Simulation summary

At the r²SCAN+rVV10 level, RbAsS3 (space group P21) shows an E(VB) − E(VB−1) of 0.23 eV.
According to r²SCAN+rVV10, AgHfInTe$_{3}$ (space group P2$_{1}$/m) has an E(VB) − E(VB−1) of 0.33 eV.
At the DFT (r2SCAN) level, orthorhombic sodium tetrafluoroborate shows an E(VB) − E(VB−1) of 0.00 eV.
At the r²SCAN+rVV10 level, C$_{12}$H$_{17}$NS$_{2}$ (space group P2$_{1}$) shows an E(VB) − E(VB−1) of 0.08 eV.
At the r²SCAN+rVV10 level, MgGa$_{2}$Se$_{4}$ (magnesium gallium selenide) (space group R$\bar{3}$m) shows an E(VB) − E(VB−1) of 0.00 eV.
According to r²SCAN+rVV10, AgBaS$_{4}$V (space group P2$_{1}$/m) has an E(VB) − E(VB−1) of 0.00 eV.
According to DFT (r2SCAN), GeRuSe (space group Pmn2$_{1}$) has an E(VB) − E(VB−1) of 0.00 eV.
At the DFT (r2SCAN) level, F$_{4}$GeTl$_{2}$ (space group Fmm2) shows an E(VB) − E(VB−1) of 1.06 eV.